First-principles data

1. B2SO6 [Ibam]: HSE06 hybrid DFT theoretical Eg (direct) 8.77 eV, theoretical band gap with SOC 8.77 eV
2. Na3VOS3 [Cmc2_1], mobile electrons: HSE06 + SOC max. power factor/τ (T = 300 K) 8.9 ×10¹⁰ W/(m K² s), max. power factor/τ (T = 600 K) 11 ×10¹⁰ W/(m K² s), max. power factor/τ (T = 900 K) 11 ×10¹⁰ W/(m K² s)
3. Mg2ZnO3 [Cmc2_1], mobile electrons: HSE06 + SOC Seebeck coefficient (1e+18 cm⁻³ doping, 300 K) -356 μV/K, Seebeck coefficient (1e+19 cm⁻³ doping, 300 K) -171 μV/K, Seebeck coefficient (1e+20 cm⁻³ doping, 300 K) -49 μV/K
4. MgIn2SiO6 [R-3]: HSE06 hybrid DFT (remark: doubtful: it includes the strain energy of another functional's geometry) formation energy per atom -2.1 eV per atom
5. Mo2GaC MAX phase, -2% uniaxial strain along [1-100]: PET-OMat-S (machine-learned potential) atomic volume 13 A^3/atom
6. MgNi2Sn4 [R-3m]: r2SCAN meta-GGA CIELAB lightness L* 81, a* value -3, b* 2, C*ab 4
7. Y3InN [Pm-3m], +2.25% biaxial strain in the (001) plane: WC electronic density of states near the Fermi level (within about 0.2 eV) 0.420 states/eV per atom
8. P-3m1 PtTe2(0001)/I4_1md NbP(001) interface: r2SCAN+rVV10 closest atomic contact across the interface 2.92 angstrom
9. Fr3RbTe2 [P-4m2]: r2SCAN+rVV10 Vzz(Rb) 0.50 ×10²¹ V/m², EFG asymmetry parameter η at the Rb site 0.00, magnitude of CQ(Rb) 1.60 MHz, highest nuclear quadrupole resonance frequency of rubidium 0.801 MHz, Vzz(Te) 3.28 ×10²¹ V/m², EFG asymmetry parameter η at the Te site 0.98
10. Y2NiRu [P4/mmm]: r2SCAN meta-GGA (remark: metallic, and in good metals electrons carry most of the heat) electronic part of the thermal conductivity at 300 K derived from the electrical resistivity via the W–F law 86 W/m-K, Pugh's ductility index (B/G) 2.07, vl 4.78 km/s, speed of sound (transverse waves) 2.59 km/s, Debye-averaged speed of sound 2.89 km/s, ΘD 320 K, glass limit of κ_lat 0.77 W/m-K
11. Ca2PtO4 [Pbca]: r2SCAN shifted to the HSE06 gap a-axis refractive index at 589 nm 2.55, real part of the refractive index for E ∥ b at 589 nm 2.64, refractive index at 589 nm for light polarized along c 2.28
12. Rb2HgSe2 [Pbam]: r2SCAN+rVV10 mass density 4.95 g/cm^3, formation energy with respect to competing phases -36 meV per atom, cohesive energy (E_coh) 2.56 eV per atom
13. ordered AlP0.5As0.5 [P-6m2], Si-for-As substitution, 1 in 9: r2SCAN meta-GGA lattice parameter a 3.653 angstrom, c 5.885 angstrom, average bond length at the dopant site (6 nearest neighbors) 2.583 angstrom, ΔV_atom/V_atom -0.028 %
14. Eu2GdSbO6 [I4/m]: r2SCAN shifted to the HSE06 gap theoretical blueshift of the absorption onset from the bandgap 0.32 eV, photon energy hν at the 10 per micron onset of direct absorption 3.93 eV, linear absorption coefficient (direct transitions, 589 nm) 0.00 per μm, theoretical maximum power conversion efficiency of a 0.5 μm thick solar cell from direct absorption 8.1 %
15. double perovskite Ba2ErSbO6, at 600 K: r2SCAN meta-GGA frequency ω at which the normalized cumulative κL of 100 nm grains reaches 50% 103 cm-1, frequency ω at which the normalized cumulative κL of 100 nm grains reaches 90% 238 cm-1
16. Co2B [I4/mcm]: BLYP lattice parameter a 4.992 angstrom, c 4.380 angstrom [observed: a = 5.01, c = 4.21 Å (CuAl2 type (C16))]